First-principles data

monoclinic CaBaHfZrO6 (Pm, #6); DFT-PBEsol; unit cell volume: 139.0 Å³; number of formula units Z: 1; volume per atom: 13.90 Å³
rhombohedral Y2ZnN2S (R-3m, #166); DFT-PBEsol; cell volume (hexagonal axes): 318.4 Å³; number of atoms in the cell: 18
zinc-blende MgSe (F-43m); DFT (LDA); unit cell volume (Z = 4): 207.3 Å³
NaCoS2 (I4/mcm); DFT (r2SCAN); volume of the conventional unit cell: 298.2 Å³; number of atoms in the cell: 16
hexagonal CdS (P63mc, #186); PBEsol+D3; conventional cell volume (Z = 4): 191.7 Å³
rhombohedral RbAgF6 (R-3m, #166); hybrid DFT (HSE06); volume of the conventional unit cell (hexagonal axes): 411.9 Å³; number of formula units Z: 3
kotulskite (PdTe); PET-OMat-S (machine-learned potential); cell volume: 88.17 Å³; number of formula units Z: 2
Tl3MnPu2Se6 (C2/m); r2SCAN+rVV10; unit cell volume (Z = 2): 668.4 Å³; volume per atom: 27.85 Å³
tetragonal CsAuI3 perovskite; r2SCAN0; volume of the unit cell (Z = 4): 865.8 Å³
tetragonal Cu (I4/mmm, #139); GFN1-xTB (tight binding); volume of the conventional unit cell (2 atoms): 28.27 Å³; volume per atom: 14.13 Å³
monoclinic YPSe3 (P21, #4); r2SCAN+rVV10; cell volume V: 253.5 Å³; number of formula units Z: 2; volume per atom: 25.35 Å³
tetragonal LiCuInF6 (P42nm, #102); DFT (r2SCAN); unit-cell volume (Z = 2): 211.3 Å³